Mg(0001)/TaC(001) interface by r²SCAN+rVV10 → work of separation 1.64 J/m², work of adhesion (at most twice the metal's surface energy) 1.33 J/m², contact angle 0 degrees, spacing 2.30 Å
Pd5B2(100) (C2/c)/La2Pd2O5(110) (P42/m) junction by r²SCAN+rVV10 (remark: this method failed a lab check: work of separation) → work of separation 2.16 J/m²